Simulation summary

## LaIr2B2 in Fddd, No. 70
r2SCAN results
electrons per atom (filled shells, La 5d): 2.0
band centre from the Fermi level (filled shells, La 5d): -3.39 eV
electrons per atom (filled shells, La 4f): 0.2
band centre from the Fermi level (filled shells, La 4f): -2.62 eV
electrons per atom (filled shells, Ir 5d): 7.8
band centre from the Fermi level (filled shells, Ir 5d): -4.08 eV

## AlSnP14 in Pnma, No. 62
r2SCAN results
electrons per atom (filled shells, Al 3p): 1.8
electrons per atom (filled shells, Sn 5s): 1.8
band centre from the Fermi level (filled shells, Sn 5s): -6.95 eV
electrons per atom (filled shells, Sn 5p): 1.9
band centre from the Fermi level (filled shells, Sn 5p): -4.55 eV
electrons per atom (filled shells, P 3p): 3.4